GGA-PBEsol run on ordered Mg0.5Cd0.5Te (P3m1, trigonal) finished: cell volume (4 atoms) = 135.3 Å³
PBEsol+SOC run on YHg2Al2 (I4/mmm) finished: cell volume = 207.1 Å³, number of atoms in the cell = 10, volume per atom = 20.71 Å³
r²SCAN run on intermetallic La2Zn5Al3 (P-4m2, tetragonal) finished: cell volume = 199.1 Å³, number of atoms in the cell = 10
r²SCAN run on intermetallic AuAgBi4 (P4/mmm, tetragonal) finished: cell volume = 174.0 Å³, number of formula units Z = 1
r²SCAN run on manganese chromium hafnium nitride Mn2CrHf2N5 (C2/m, monoclinic) finished: cell volume = 216.4 Å³, number of formula units Z = 2, volume per atom = 10.82 Å³
SevenNet-l3i5 (machine-learned potential) run on α-quartz SiO2 (P3_221, trigonal) finished: cell volume = 120.7 Å³, number of atoms in the cell = 9
HSE06+D3 run on ScSbO3 (Pnma, orthorhombic) finished: cell volume = 261.4 Å³, number of formula units Z = 4, volume per atom = 13.07 Å³
GGA-PBEsol run on yttrium indium nitride YIn2N3 (Immm, orthorhombic) finished: cell volume = 157.2 Å³, number of formula units Z = 2
r²SCAN run on cesium palladium sulfide Cs2PdS2 (Immm, orthorhombic) finished: cell volume = 293.5 Å³, number of formula units Z = 2
r²SCAN run on intermetallic MgAg4Zn4 (I4/mmm, tetragonal) finished: cell volume = 286.9 Å³, number of atoms in the cell = 18
PET-OMat-S (machine-learned potential) run on copper zinc hydride CuZnH3 (Pm-3m, cubic) finished: cell volume (5 atoms) = 43.46 Å³, volume per atom = 8.692 Å³
vdW-DF-cx run on As2Te2S (R-3m, rhombohedral) finished: cell volume (hexagonal axes, 15 atoms) = 372.9 Å³
PET-MAD-S 1.6 (machine-learned potential) run on TeS (P63mc) finished: cell volume (Z = 2) = 155.7 Å³, volume per atom = 38.92 Å³
r²SCAN run on europium rhenium oxide Eu4Re6O19 (I23, cubic) finished: cell volume (58 atoms) = 742.4 Å³
PBE+D3 run on Ga3InCdMgO8 (R3m, rhombohedral) finished: cell volume (hexagonal axes) = 498.7 Å³, number of formula units Z = 3
r²SCAN run on intermetallic Ta3Rh (Fm-3m, cubic) finished: cell volume (Z = 4) = 266.8 Å³
TM run on cesium phosphide CsP3 (I4/mcm, tetragonal) finished: cell volume = 570.4 Å³, number of formula units Z = 4, volume per atom = 35.65 Å³
r²SCAN run on intermetallic VW3 (P4/mmm, tetragonal) finished: cell volume (Z = 1) = 60.89 Å³, volume per atom = 15.22 Å³
GGA-PBE run on tungsten phosphide W9P (Pmm2, orthorhombic) finished: cell volume (Z = 2) = 317.0 Å³, volume per atom = 15.85 Å³
r²SCAN run on cadmium chromium iridium selenide Cd2Cr3IrSe8 (P4_332, cubic) finished: cell volume (Z = 4) = 1255 Å³
SevenNet-0 (machine-learned potential) run on intermetallic RuCo2Pt5Ni2 (P2/m, monoclinic) finished: cell volume = 137.2 Å³, number of atoms in the cell = 10, volume per atom = 13.72 Å³
HSE06 run on Ag3ClI2 (Imm2, orthorhombic) finished: cell volume (Z = 2) = 397.4 Å³
r²SCAN run on V2NbGe2Si4 (Fmm2, orthorhombic) finished: cell volume (Z = 4) = 501.6 Å³
HSE06 run on zirconium manganese iridium germanide ZrMnIrGe (F-43m, cubic) finished: cell volume (16 atoms) = 236.7 Å³
PET-OMAD-S (machine-learned potential) run on cesium indium iodide CsIn4I5 (I4/m, tetragonal) finished: cell volume = 842.9 Å³, number of atoms in the cell = 20, volume per atom = 42.15 Å³
r2SCAN+U run on MgVF6 (C2/m) finished: cell volume (16 atoms) = 207.8 Å³
r2SCAN+rVV10 run on SrTeI (P21/c) finished: cell volume (12 atoms) = 429.1 Å³
GGA-PBE run on Ni2H (R-3m) finished: cell volume (hexagonal axes, 9 atoms) = 71.41 Å³, volume per atom = 7.934 Å³
r²SCAN run on ordered In0.6Al0.4P0.4Sb0.6 (R3m, rhombohedral) finished: cell volume (hexagonal axes) = 869.5 Å³, number of atoms in the cell = 30
GGA-PBEsol run on Cd3Mg3SeSTe4 (Cm, monoclinic) finished: cell volume = 734.3 Å³, number of formula units Z = 2, volume per atom = 30.60 Å³
PET-OMat-S (machine-learned potential) run on intermetallic PdAu (P-6m2, hexagonal) finished: cell volume = 33.28 Å³, number of formula units Z = 1, volume per atom = 16.64 Å³
r²SCAN run on Ge2Si (I4_1/amd, tetragonal) finished: cell volume (Z = 4) = 261.4 Å³